DFT results

We ran DFT-HSE06 on SnAlBaH in No. 156 (on the lattice of SrAlSnH) and found that its calculated bandgap energy is 1.17 eV. We ran DFT-r2SCAN on Al2AgOCl5 in No. 61 and found that its electron effective mass is 0.51 m₀. We ran r2SCAN+rVV10 on La3Y2ScTe6 in C2/m and found that its ε2 at 3 eV excluding the intraband (Drude) term is 2.3 and its ε2 at 5 eV excluding the intraband (Drude) term is 9.8. We ran r2SCAN+rVV10 on MgBr2 in No. 166 and found that its electron effective mass is 0.30 m₀. When WPtTe4 in No. 166 is calculated with r2SCAN+rVV10, the electronic density of states near the Fermi level (within about 0.2 eV) is 0.342 states/eV per atom. When Pt3CoO6 in No. 65 is calculated with r2SCAN+U+rVV10, the bulk elastic modulus is 228 GPa. When free carriers (electrons) in β-B2O3 in No. 36 is calculated with HSE06 + SOC, the thermoelectric power at 300 K and a carrier density of 1e+18 cm⁻³ is -437 uV/K, the thermoelectric power at 300 K and a carrier density of 1e+19 cm⁻³ is -244 uV/K, the thermoelectric power at 300 K and a carrier density of 1e+20 cm⁻³ is -93 uV/K and the thermoelectric power at 300 K and a carrier density of 1e+21 cm⁻³ is -73 uV/K. When Al2Pt3Sr in No. 191 is calculated with DFT-r2SCAN, the formation energy per atom is -1.11 eV per atom.